First-principles data

We ran r2SCAN meta-GGA on Nb3Pd2Cu (#123) and found that its heat of formation is -0.17 eV atom⁻¹.

When FeF3 (Fd-3m) is calculated with HSE06 hybrid DFT, the calculated lowest direct bandgap is 4.88 eV.

We ran r2SCAN meta-GGA on CdSnSb2 (#25) and found that its volumetric mass density is 5.636 g cm⁻³ and its mean NN distance is 2.818 Å.

When the Ga-Ge pair (Ga(Al)–Ge(Al)) in wurtzite aluminum nitride (#186) is calculated with HSE06 hybrid DFT, the net spin moment at charge +1 is 0 μB and the net spin moment at charge -1 is 0 μB.

We ran r2SCAN meta-GGA on MnIr3 (#59) and found that its C44 is 151 GPa, its C55 is 103 GPa and its C66 is 101 GPa.

We ran r2SCAN meta-GGA on La2Al3Ge4 (Cmce) (remark: metallic, and in good metals electrons carry most of the heat) and found that its bulk-to-shear modulus ratio is 1.80, its compressional wave velocity is 4.70 km/s, its speed of sound (transverse waves) is 2.66 km/s, its average elastic wave velocity vm is 2.95 km/s, its Debye temperature θD is 320 K and its minimum lattice thermal conductivity κ_min is 0.74 W/m·K.

We ran r2SCAN+U on FeNb2O6 (P42/mnm) and found that its Fe 3d electron count per atom (filled states) is 6.1, its VBM-referenced center of mass of the occupied Fe 3d partial DOS is -3.40 eV, its Nb 4d electron count per atom (filled states) is 2.5, its VBM-referenced center of mass of the occupied Nb 4d partial DOS is -5.26 eV, its O 2p electron count per atom (filled states) is 4.9 and its VBM-referenced center of mass of the occupied O 2p partial DOS is -3.92 eV.

We ran DD-RSH-CAM on Br on Se's site in Ba3InSe4Br (I4/mcm) and found that its (+/-) charge transition level above the VBM is 2.84 eV and its (+/-) charge transition level below the CBM is 0.89 eV.

When La8MgAg2 (C2/m) is calculated with r2SCAN meta-GGA, the main component Vzz of the EFG tensor at Mg is 0.76 ×10²¹ V/m², the Mg quadrupolar asymmetry parameter ηQ is 0.46, the absolute value of eQV_zz/h at the magnesium nucleus is 3.64 MHz, the highest nuclear quadrupole resonance frequency of magnesium is 1.05 MHz, the main component Vzz of the EFG tensor at Ag is 2.68 ×10²¹ V/m² and the Ag quadrupolar asymmetry parameter ηQ is 0.83.

When InAs/In0.25Ga0.75As0.375Sb0.625 on InAs(001) is calculated with HSE06 with spin–orbit coupling, the Ec(In0.25Ga0.75As0.375Sb0.625) - Ec(InAs) is 0.455 eV, the Ev(InAs) - Ev(In0.25Ga0.75As0.375Sb0.625) is -0.441 eV, the calculated energy gap of InAs is 0.300 eV and the calculated energy gap of In0.25Ga0.75As0.375Sb0.625 is 0.313 eV.

We ran r2SCAN+rVV10 with HSE06 band edges on Sb on the Sn site (Sb(Sn)) in Cu2CdSnTe3S (#8) and found that its (+/0) charge transition level above the VBM is 0.39 eV and its (+/0) charge transition level below the CBM is 0.34 eV.

When BaCu3Ti4O12 (Im-3) is calculated with r2SCAN meta-GGA, the magnetic moment is 0.00 Bohr magnetons per atom.